First-principles data

Compound & Symmetry & experimental value & Functional & Result \\
\hline
Sr$_2$SbCl & #141 & - & r2SCAN+rVV10 & G 19.6 GPa; tensile modulus 48.5 GPa; Poisson's ratio 0.23; volumetric mass density 4.06 g/cc; inverse volume compressibility 29.3 GPa; Ranganathan–Ostoja-Starzewski anisotropy index 0.90 \\
ordered CdSe$_{0.25}$S$_{0.75}$ & #139 & - & r²SCAN & G 37 GPa; tensile modulus 97 GPa \\
Mg2SiO4 & Fddd & Mg2SiO4 (Pnma): density = 3.2 g/cm³ (theoretical density); Mg2SiO4 (forsterite (α)): bulk modulus = 129 GPa (298 K, adiabatic); Mg2SiO4 (forsterite, Pnma): Young's modulus = 201.39 GPa, Poisson's ratio = 0.247 (polycrystal, 298 K, nonporous synthetic aggregate); Mg2SiO4 (α, olivine, Pnma): shear modulus = 81.1 GPa (ultrasonic) & r²SCAN & G 71.4 GPa; tensile modulus 182 GPa; Poisson's ratio 0.27; volumetric mass density 3.21 g/cc; inverse volume compressibility 130 GPa; Ranganathan–Ostoja-Starzewski anisotropy index 1.1 \\
FeCu$_2$GeTe$_4$ & #121 & - & r2SCAN+rVV10 & G 23.8 GPa; tensile modulus 62.8 GPa; Poisson's ratio 0.32; volumetric mass density 5.99 g/cc; inverse volume compressibility 57.1 GPa; Ranganathan–Ostoja-Starzewski anisotropy index 0.81 \\
SnIrHo & #189 & - & r²SCAN & G 46.6 GPa; tensile modulus 125 GPa; Poisson's ratio 0.34; volumetric mass density 12.7 g/cc; inverse volume compressibility 132 GPa; Ranganathan–Ostoja-Starzewski anisotropy index 1.0 \\
Ga$_3$Pd$_4$Mg & #166 & - & r²SCAN & G 40.5 GPa; tensile modulus 111 GPa; Poisson's ratio 0.37; volumetric mass density 9.28 g/cc; inverse volume compressibility 140 GPa; Ranganathan–Ostoja-Starzewski anisotropy index 0.95 \\
Al$_9$Ga$_2$Ca$_3$ & #71 & - & r²SCAN & G 32.0 GPa; tensile modulus 81.5 GPa; Poisson's ratio 0.27; volumetric mass density 2.96 g/cc; inverse volume compressibility 59.8 GPa; Ranganathan–Ostoja-Starzewski anisotropy index 0.17 \\
Al$_4$CuCa$_2$Ge$_2$ & #139 & - & r²SCAN & G 43.9 GPa; tensile modulus 109 GPa; Poisson's ratio 0.24; volumetric mass density 3.77 g/cc; inverse volume compressibility 68.5 GPa; Ranganathan–Ostoja-Starzewski anisotropy index 0.07 \\
ScFeZn$_5$O$_8$ & #160 & - & r2SCAN+U & G 53 GPa; tensile modulus 143 GPa \\
Si$_3$C$_2$ & #141 & - & r2SCAN+rVV10 & G 113 GPa; tensile modulus 283 GPa \\
Fe$_8$Si & #12 & - & r²SCAN & G 80 GPa; tensile modulus 210 GPa \\
YTiTaO6 & P21/c & - & r²SCAN & G 82.8 GPa; tensile modulus 214 GPa; Poisson's ratio 0.29; volumetric mass density 6.50 g/cc; inverse volume compressibility 165 GPa; Ranganathan–Ostoja-Starzewski anisotropy index 0.21 \\
InNi$_2$Ho$_4$Ge$_4$ & #12 & - & r²SCAN & G 63.0 GPa; tensile modulus 156 GPa; Poisson's ratio 0.24; volumetric mass density 9.20 g/cc; inverse volume compressibility 98.6 GPa; Ranganathan–Ostoja-Starzewski anisotropy index 0.26 \\
K$_2$P$_2$S$_6$ & #71 & - & r2SCAN+rVV10 & G 7 GPa; tensile modulus 19 GPa \\
Zr7Co4ZnAs8 & P3m1 & - & r²SCAN & G 55 GPa; tensile modulus 144 GPa \\
rock-salt AgBr & - & shear modulus = 8.78 GPa (rock salt, single crystal, 300 K, Hill average of measured single-crystal constants, ultrasonic pulse), Young's modulus = 25.3 GPa & r²SCAN & G 10 GPa; tensile modulus 28 GPa \\
Zr$_4$InTe$_8$ & #166 & - & r2SCAN+rVV10 & G 20 GPa; tensile modulus 48 GPa \\
ZnNiPr$_2$ & #11 & - & r²SCAN & G 12 GPa; tensile modulus 34 GPa \\
SnPtGd & #62 & - & r²SCAN & G 44.4 GPa; tensile modulus 118 GPa; Poisson's ratio 0.33; volumetric mass density 11.7 g/cc; inverse volume compressibility 114 GPa; Ranganathan–Ostoja-Starzewski anisotropy index 0.37 \\
MgGeSi & #63 & - & r²SCAN & G 22 GPa; tensile modulus 60 GPa \\
ZrMnSe$_4$ & #12 & - & r2SCAN+rVV10 & G 18.1 GPa; tensile modulus 46.0 GPa; Poisson's ratio 0.27; volumetric mass density 5.45 g/cc; inverse volume compressibility 27.1 GPa; Ranganathan–Ostoja-Starzewski anisotropy index 3.2 \\
Fe$_2$BiYO$_6$ & #146 & - & r2SCAN+U & G 67.4 GPa; tensile modulus 175 GPa; Poisson's ratio 0.30; volumetric mass density 6.97 g/cc; inverse volume compressibility 134 GPa; Ranganathan–Ostoja-Starzewski anisotropy index 0.31 \\
NaMo6Sb2 & I4/mmm & - & r²SCAN & G 50 GPa; tensile modulus 131 GPa \\
Ir$_5$Ru & #65 & - & r²SCAN & G 245 GPa; tensile modulus 604 GPa; Poisson's ratio 0.23; volumetric mass density 20.9 g/cc; inverse volume compressibility 374 GPa; Ranganathan–Ostoja-Starzewski anisotropy index 0.19 \\
PdFe$_4$Ni$_4$S$_8$ & #216 & - & r²SCAN & G 30.3 GPa; tensile modulus 80.9 GPa; Poisson's ratio 0.34; volumetric mass density 4.99 g/cc; inverse volume compressibility 82.3 GPa; Ranganathan–Ostoja-Starzewski anisotropy index 0.13 \\
Sr$_3$B$_2$O$_6$ & #58 & - & r²SCAN & G 34.3 GPa; tensile modulus 90.8 GPa; Poisson's ratio 0.32; volumetric mass density 3.95 g/cc; inverse volume compressibility 84.6 GPa; Ranganathan–Ostoja-Starzewski anisotropy index 0.72 \\
Co$_2$NaS$_4$ & #6 & - & r²SCAN & G 17 GPa; tensile modulus 45 GPa \\
C$_5$H$_5$CuIN$_3$O & #15 & - & r2SCAN+rVV10 & G 5.4 GPa; tensile modulus 14.6 GPa; Poisson's ratio 0.36; volumetric mass density 2.70 g/cc; inverse volume compressibility 16.4 GPa; Ranganathan–Ostoja-Starzewski anisotropy index 4.6 \\
PtRh$_5$Co$_4$ & #38 & - & GGA-PBEsol & G 114 GPa; tensile modulus 298 GPa \\
Al$_3$Sc$_2$Y & #123 & - & r²SCAN & G 44.1 GPa; tensile modulus 111 GPa; Poisson's ratio 0.25; volumetric mass density 3.50 g/cc; inverse volume compressibility 75.1 GPa; Ranganathan–Ostoja-Starzewski anisotropy index 4.7 \\
InPt$_3$Mg$_2$Y$_3$ & #38 & - & r²SCAN & G 30.4 GPa; tensile modulus 82.5 GPa; Poisson's ratio 0.36; volumetric mass density 8.75 g/cc; inverse volume compressibility 97.2 GPa; Ranganathan–Ostoja-Starzewski anisotropy index 0.50 \\
Ba3Mg & P4/mmm & - & r²SCAN & G 7.3 GPa; tensile modulus 17.9 GPa; Poisson's ratio 0.22; volumetric mass density 3.27 g/cc; inverse volume compressibility 10.7 GPa; Ranganathan–Ostoja-Starzewski anisotropy index 0.18 \\